{"compound": "cadmium diarsenide", "space_group": "#98", "system": "missing arsenic atom (v_As)", "method": "r2SCAN+rVV10 with HSE06 band edges", "(0/+) level relative to the valence band maximum [eV]": 0.92, "(0/+) level's depth below the conduction band minimum [eV]": 0.01}